Calculated properties

r2SCAN gives CaNi2Al in Pmma a r2SCAN full-QHA average linear CTE at 300 K of 14.6 ppm/°C and a proportion of the positive part of the thermal expansion coefficient α at 300 K cancelled by phonons with Grüneisen parameter γ < 0, from the r2SCAN functional of 0.00 %.

r2SCAN predicts that Cs2HgPdF6 in Fm-3m has a r2SCAN full-QHA average linear CTE at 300 K of 16.0 ppm/°C, a proportion of the positive part of the thermal expansion coefficient α at 300 K cancelled by phonons with Grüneisen parameter γ < 0, from the r2SCAN functional of 0.00 % and an isochoric thermal pressure coefficient with all vibrational modes fully excited (r2SCAN) of 2.98 MPa/K.

r2SCAN predicts that HfZr4C4 in P-1 has a r2SCAN full-QHA average linear CTE at 300 K of 5.5 ppm/°C, a proportion of the positive part of the thermal expansion coefficient α at 300 K cancelled by phonons with Grüneisen parameter γ < 0, from the r2SCAN functional of 0.00 % and a r2SCAN thermal pressure coefficient between 300 and 1000 K of 3.51 MPa/K.